{"compound": "glassy IGTO (Sn:In:Ga = 43:33:24)", "method": "r²SCAN+rVV10", "remark": "a learned potential made the glass", "harmonic specific heat at 500 K [J/(g K)]": 0.456, "harmonic specific heat at 600 K [J/(g K)]": 0.470}
{"compound": "glassy Te-Se-Ge (32 at.% Se and 22 at.% Ge, balance Te)", "method": "r²SCAN with HSE06's shift", "remark": "a learned potential made the glass", "refractive index at 1550 nm": 3.573}
{"compound": "antipolar orthorhombic zirconium(IV) oxide", "system": "conduction-band electrons", "method": "r²SCAN+SOC", "thermoelectric power at 600 K and a carrier density of 1e+18 cm⁻³ [μV/K]": -733, "thermoelectric power at 600 K and a carrier density of 1e+19 cm⁻³ [μV/K]": -534, "thermoelectric power at 600 K and a carrier density of 1e+20 cm⁻³ [μV/K]": -337, "thermoelectric power at 600 K and a carrier density of 1e+21 cm⁻³ [μV/K]": -150}
{"compound": "Hg1 Na2 S4 Si1", "space_group": "I4̄", "method": "r²SCAN+SOC", "valence-band spin splitting [meV]": 6, "valence-band linear Rashba/Dresselhaus spin-splitting coefficient [eV Å]": 0.12, "energy separation of the spin-split conduction bands [meV]": 0.00}
{"compound": "sinoite (disilicon dinitride oxide)", "method": "r2SCAN meta-GGA", "root-mean-square displacement of silicon atoms along a at 298 K [Å]": 0.057, "rms displacement of Si along the b axis at 298 K [Å]": 0.053, "u_rms of Si along c at 298 K [Å]": 0.052, "root-mean-square displacement of oxygen atoms along a at 298 K [Å]": 0.057, "rms displacement of O along the b axis at 298 K [Å]": 0.089, "u_rms of O along c at 298 K [Å]": 0.092}
{"compound": "CdZnTeSe", "space_group": "R3m", "method": "r²SCAN+rVV10 and r²SCAN", "Frohlich constant for electrons": 0.320, "electron polaron binding energy [meV]": 8.0, "polaron effective mass m*p (electron) [m₀]": 0.11, "hole Fröhlich parameter αh": 0.679, "binding energy of the hole polaron [meV]": 17, "polaron-renormalised hole mass [m₀]": 0.54}
{"compound": "C₄H₁₇N₈O₄PS₂", "space_group": "P1̄", "method": "r²SCAN+rVV10", "⟨q_Bader⟩(C) [e]": 1.32, "⟨q_Bader⟩(H) [e]": 0.46, "⟨q_Bader⟩(P) [e]": 3.66, "⟨q_Bader⟩(O) [e]": -1.47, "⟨q_Bader⟩(N) [e]": -1.34, "⟨q_Bader⟩(S) [e]": -0.04}
{"compound": "indium gallium antimonide (InGa₅Sb₆)", "space_group": "P3m1", "system": "under biaxial strain of -3% in the (101̄0) plane", "method": "GGA-PBEsol", "total energy per atom referenced to zero strain [meV per atom]": 17.55, "mean in-plane stress σ∥ (positive = tensile) [GPa]": -3.241}
{"compound": "platinum scandium tantalum oxide (PtScTaO₆)", "space_group": "P4₂nm", "method": "r2SCAN meta-GGA", "rate of change of the band gap with pressure [meV/GPa]": 6.2, "computed band-gap deformation potential dE_g/d ln V [eV]": -1.40, "computed change in the smallest direct energy gap per unit volumetric strain [eV]": -1.98, "B [GPa]": 225}
{"compound": "As1 O6 Pt2", "space_group": "P4₂/mnm", "method": "r2SCAN meta-GGA", "occupation n_2p per O atom": 4.7, "O 2p-band center vs. EF (occupied states) [eV]": -5.39}
{"compound": "scandium hafnium niobium nitride (Sc₂HfNbN₄)", "space_group": "P2/m", "method": "r2SCAN meta-GGA", "reflectance at 450 nm [%]": 22, "reflectance at 550 nm [%]": 67, "reflectance at 633 nm [%]": 76, "reflectance at 650 nm [%]": 77}
{"compound": "CsZnAs", "space_group": "C2/m", "method": "HSE12s", "computed minimum direct band gap [eV]": 1.707}